Simulation summary

crystal; space group; theory; remark; result
trigonal ScInCu2O4; P-31m, no. 162; GGA-PBE; -; "unit cell volume 329.5 Å³; number of atoms in the cell 24"
orthorhombic Sn2Si2CGe3; Amm2, no. 38; HSE12; -; "unit cell volume 341.4 Å³; number of atoms in the cell 16"
hexagonal Na3Sb; P6_3/mmc, no. 194; r²SCAN; -; "unit cell volume 232.2 Å³; number of formula units Z 2"
tetragonal Nb2ZrHfO8; P-4m2, no. 115; GGA-PBE; -; "unit cell volume 132.7 Å³; number of formula units Z 1"
cubic Ag24AsO32P7; I23, no. 197; r²SCANh; -; "unit cell volume 1752 Å³; number of atoms in the cell 128"
BaRh2SnP; I4mm; r²SCAN; -; "unit cell volume (10 atoms) 226.8 Å³; volume per atom 22.68 Å³"
tetragonal Ir4MoHf5; P4/mmm, no. 123; vdW-DF-cx; -; "unit cell volume 173.1 Å³; number of atoms in the cell 10; volume per atom 17.31 Å³"
BaTiO3; Pm-3m; PET-OMat-S (machine-learned potential); -; unit cell volume (5 atoms) 65.62 Å³
tetragonal Zn3AgPt4La2; P-4m2, no. 115; r²SCAN; -; unit cell volume (10 atoms) 195.2 Å³
trigonal Zn3CdS2Se2; P3m1, no. 156; PBE+D3; -; "unit cell volume 178.6 Å³; number of formula units Z 1; volume per atom 22.33 Å³"
orthorhombic TiOBr; Pmmn, no. 59; r²SCAN+rVV10; -; "unit cell volume (Z = 2) 107.2 Å³; volume per atom 17.87 Å³"
tetragonal MgLuNO; P4/mmm, no. 123; rev-vdW-DF2; -; "unit cell volume 48.01 Å³; number of atoms in the cell 4"
orthorhombic GeSe; -; DFT-LDA; -; "unit cell volume 171.5 Å³; number of formula units Z 4"
wurtzite SiGe; -; r²SCAN; -; "unit cell volume 85.77 Å³; number of formula units Z 2"
orthorhombic Mn6PAs3; Cmc2_1, no. 36; GGA-PBE; -; unit cell volume (40 atoms) 552.8 Å³
rhombohedral AuAg3S2; R-3m, no. 166; r²SCAN; -; "unit cell volume (hexagonal axes) 458.4 Å³; number of formula units Z 3; volume per atom 25.47 Å³"
tetragonal NiCu2Si; I-4m2, no. 119; r²SCAN; -; "unit cell volume 89.04 Å³; number of atoms in the cell 8"
HfMn6GaSn5; P-6m2; r²SCAN; -; unit cell volume (13 atoms) 233.9 Å³
trigonal NbTiZrN3; P3m1, no. 156; MACE-MPA-0 (machine-learned potential); -; unit cell volume (Z = 1) 65.48 Å³
monoclinic Al2GaAs2P; Cm, no. 8; r²SCAN+D3(BJ); -; "unit cell volume (Z = 2) 260.7 Å³; volume per atom 21.72 Å³"
orthorhombic Co3Ta; Fmmm, no. 69; HSE; doubtful; "unit cell volume (16 atoms) 204.9 Å³; volume per atom 12.81 Å³"
Ruddlesden-Popper PbBa2O4; -; CHGNet 0.3.0 (machine-learned potential); -; "unit cell volume 258.5 Å³; number of atoms in the cell 14"
orthorhombic Hf5BN4; Cmcm, no. 63; r²SCAN; -; "unit cell volume (Z = 4) 473.6 Å³; volume per atom 11.84 Å³"
monoclinic Au5AgSe3; C2/c, no. 15; r²SCAN+rVV10; -; "unit cell volume 762.8 Å³; number of formula units Z 4"